{"compound": "NbRu₆Al₅", "space_group": "Immm", "method": "r2SCAN", "resistivity–mean free path product along the worst axis [×10⁻¹⁶ Ω m²]": 15.8}
{"compound": "AgGaAl₁₄", "space_group": "Amm2", "method": "r2SCAN", "resistivity–mean free path product along the worst axis [×10⁻¹⁶ Ω m²]": 8.65}
{"compound": "Ba₃Ag₂Zn₄", "space_group": "C2/m", "method": "r2SCAN", "resistivity–mean free path product along the worst axis [×10⁻¹⁶ Ω m²]": 20.6}
{"compound": "La₄BiSbTe₂", "space_group": "P2/m", "method": "r²SCAN+rVV10", "resistivity–mean free path product along the worst axis [×10⁻¹⁶ Ω m²]": 24.8}